Computed values

Pb6Cd4Se4TeS5 (space group Pm) by PET-MAD-S 1.6 (machine-learned potential) -> volume of the conventional unit cell 521.0 Å³, number of atoms in the cell 20
strontium pyrophosphate (space group C2/m, no. 12) by DFT-r2SCAN -> volume of the conventional unit cell 324.3 Å³, number of formula units Z 2